DFT results

HSE06 gives interstitial Zn (Znᵢ) diffusion in BAs in F4̄3m, no. 216 (zinc-blende, charge state +2) an energy barrier for three-dimensional migration of 1.52 eV.